Computed values

BaSrRu2O8 (R-3); r2SCAN and HSE06; electronic part of the relative permittivity (εel): 3.44; refractive index (RI): 1.86; birefringence Δn: 0.081; below-gap reflectance: 0.090; electronic polarizability: 20.9 Å³ per formula unit; highest polar LO phonon frequency: 845 cm^-1
monoclinic ZrO2 (P21/c), at 10 GPa; DFT-PBEsol (remark: without LO-TO splitting); maximum zone-center phonon frequency (no LO-TO splitting): 744 cm^-1; vs observed: ZrO2 (monoclinic, P21/c) at ambient pressure: highest zone-centre phonon 757 cm⁻¹ (highest Raman-active mode, Raman spectroscopy)
Ga0.625Al0.375P/Al0.8125Ga0.1875As0.1875P0.8125 interface on GaP(110); HSE06 with spin–orbit coupling; conduction band step from Ga0.625Al0.375P to Al0.8125Ga0.1875As0.1875P0.8125: -0.268 eV; valence band step from Al0.8125Ga0.1875As0.1875P0.8125 to Ga0.625Al0.375P: 0.072 eV; calculated band gap Eg of Ga0.625Al0.375P: 2.210 eV; calculated band gap Eg of Al0.8125Ga0.1875As0.1875P0.8125: 2.014 eV
Mg2Pd9Sb (P4/mmm); DFT-r2SCAN; unscreened free-electron (Drude) plasma energy: 4.08 eV; LSPR quality factor −ε′/ε″ (λ = 633 nm): 0.29; αs (opaque sample): 35 %; daylight transmission at 10 nm thickness: 20 %; width of the photon-energy range with hyperbolic dispersion: 0.00 eV; average interband ε₂ between 800 and 2500 nm: 46
Cr3Ru (P4/mmm); DFT-r2SCAN; mass per unit volume: 8.23 g/cm3
Fr3Mn2Cl8 (C2/m); r2SCAN+U+rVV10; first-neighbor distance r(Mn–Cl): 2.29 angstrom; first-neighbor distance r(Fr–Cl): 3.48 angstrom
tetragonal strontium dicarbide; DFT-PBEsol; E_f: 0.1 eV atom⁻¹; vs observed: formation enthalpy -84.5 kJ/mol (tetragonal, 298 K)
In3Hf4O12 (R3); DFT-r2SCAN; misfit strain ε on the SrTiO3(111) substrate (optimal simple match with symmetry preserved): 0.3 %
Ti2(PO4)2(SO4) (Pc); the Bethe-Salpeter equation (on r2SCAN's bands); Bethe-Salpeter binding energy Eb of the first singlet exciton: 1.430 eV; energy of the lowest singlet exciton relative to the lowest triplet: 72.6 meV; energy difference ΔE between the first non-dark singlet state and the lowest singlet state: 0.000 meV
ZrCoB4 (Pbam); DFT-r2SCAN; interband imaginary permittivity ε″ at 3 eV: 13; interband imaginary permittivity ε″ at 5 eV: 12
AlInGa2As3Sb (Amm2); PET-OMat-S+D3(BJ) (machine-learned potential); volume per atom: 26 Å3/atom
CaCu2AlS4 (I-42m); DFT-r2SCAN; net magnetization: 0.0 μB/atom